Computed values

PoO2 [Fm-3m, cubic] (+1% biaxial strain in the (001) plane) was studied in PBEsol, where its energy relative to the unstrained cell equals 3.153 meV/atom and its mean in-plane stress, positive in tension equals 3.700 GPa.

Within PBE, BaAg2SnS4 [I222, orthorhombic] is found to have a calculated least direct gap of 0.97 eV.